Crystal & Space group & System & Functional & Result \\
\hline
Ga1 Rh2 Sc4 Zn1 & R3̄m & - & DFT-r2SCAN & shear modulus G 45.2 GPa; Young's modulus (Y) 120 GPa; Poisson ratio 0.33; D_calc 6.16 g/cc; B 115 GPa; universal elastic anisotropy (AU) 0.13 \\
ordered In₂.₅Ga₀.₅S₄ & I4̄ & under 6 GPa & DFT-PBEsol & cell volume per atom 19.1 Å³/atom \\